Computed values

Within r2SCAN+rVV10, LiTlNbCl$_{6}$ (#163) is found to have a first-neighbor distance r(Nb–Cl) of 2.43 Å, a first-neighbor distance r(Li–Cl) of 2.52 Å and a first-neighbor distance r(Tl–Cl) of 3.12 Å.

MgMnSe$_{2}$ (#115) ((001)-plane biaxial strain: -1%) was studied in PET-OMat-S (machine-learned potential), where its E$_{strain}$ equals 0.677 meV per atom and its mean biaxial stress (tension positive) equals -0.411 GPa.

Within PBEsol, Rh2CoNiAl4 (R-3m) (on the lattice of Rh2CoPtAl4) is found to have a near-Fermi-level density of states (DOS, window half-width ≈ 0.2 eV) of 0.672 states/eV per atom, a degree of spin polarisation around E$_{F}$ of 1.59 % and a maximum local spin moment of 0.218 Bohr magnetons.

Within LDA, PdPt$_{2}$Bi$_{2}$ (#166) ((0001)-plane biaxial strain: -2%) is found to have a computed bandgap energy of 0.00 eV.

Within PBEsol, ScNi$_{4}$Cd (#216) is found to have an atomic volume of 13.0 Å^3/atom.

VCo$_{2}$Rh (#123) was studied in r²SCAN, where its fractional change in magnetic moment per fractional change in volume equals 1.76 and its modulus of hydrostatic compression equals 205 GPa.

The carbon–tin complex (C$_{\mathrm{i}}$–Sn$_{\mathrm{C}}$) in diamond (carbon) was studied in HSE06 (remark: Sn_C–C_i(-1) may not be converged), where its pairing energy (positive = bound) for Sn$_{\mathrm{C}}^{0}$ + C$_{\mathrm{i}}^{1-}$ ⇌ (Sn$_{\mathrm{C}}$-C$_{\mathrm{i}}$)$^{1-}$ equals 3.22 eV.

Within BEEF-vdW, the (110) surface of TiPd$_{3}$Zn$_{2}$ (#123) (8.1 Å slab) (remark: doubtful: it includes the strain energy of another functional's geometry) is found to have a surface energy σ of 1.44 J/m^2.

The (100) surface of Sr$_{4}$Al$_{6}$WO$_{16}$ (#82) was studied in r²SCAN (remark: perhaps lowered by a distortion), where its surface energy σ equals 1.42 J/m^2.

KRhTeSe (#160) was studied in HSE06, where its max. Γ phonon freq. (computed cell) equals 229.4 cm⁻¹ and its ΔH$_{mix}$ relative to KRhSe$_{2}$ (R$\bar{3}$m) and KRhTe$_{2}$ (R$\bar{3}$m) equals 6.692 meV per atom.

Within r²SCAN, AcPdPtO$_{6}$ (#163) is found to have a magnitude of the spin contribution to the platinum magnetic moment in the presence of SOC of 0.13 Bohr magnetons and a total spin moment (SOC included) of 0.48 μB per formula unit.

Within r2SCAN+rVV10, Fm-3m K2SiF6(111) on P63/mmc InSe(0001) is found to have an interfacial work of separation of 0.18 J/m^2, a shortest distance across the interface of 3.25 Å and a potential step due to the interface dipole of -0.33 eV.